Sc2Ir in Fd-3m / r2SCAN / vibrational free energy (50 K) 29 meV/atom / vibrational free energy (100 K) 24 meV/atom / vibrational free energy (200 K) 4 meV/atom / vibrational free energy (298 K) -28 meV/atom / vibrational free energy (600 K) -168 meV/atom / vibrational free energy (1000 K) -414 meV/atom
Sr4IrO6 in R-3c / r²SCAN shifted to the HSE06 gap / refractive index at long wavelengths 2.30 / electronic permittivity 5.27 / refractive index at 589 nm 1.42 / birefringence at long wavelengths 0.273 / birefringence at 589 nm 0.941 / onset of direct absorption at 1 per μm 1.45 eV
triclinic Cu<sub>3</sub>Al<sub>20</sub>Sb<sub>21</sub> in P1, #1 / r2SCAN / net magnetic moment 0.00 μB/atom
orthorhombic RbSn<sub>3</sub>As<sub>3</sub> in Pnma, #62 / r²SCAN+rVV10 / field gradient Vzz (Rb) -2.45 ×10²¹ V/m² / field gradient's asymmetry (Rb) 0.34 / quadrupole coupling size (Rb) 7.92 MHz / highest NQR line (Rb) 4.04 MHz